formula & symmetry & functional & shear modulus G [GPa] & Young's modulus of elasticity [GPa] \\
\hline
Fe$_2$Ge & Pbcm & r2SCAN & 35 & 96 \\
Nb$_3$Ga$_2$ & P4/mbm & r2SCAN & 107 & 268 \\